Calculated properties

LiNdGeO4 (space group No. 60) was studied in r2SCAN (remark: without LO-TO splitting), where its highest optical phonon frequency at Γ equals 770 1/cm.

Sc3CoIn2 (space group No. 123) ((110) plane strained biaxially by +2.4%, remaining dimensions unchanged) was studied in PBEsol (remark: without LO-TO splitting), where its highest optical phonon frequency at Γ equals 252 1/cm.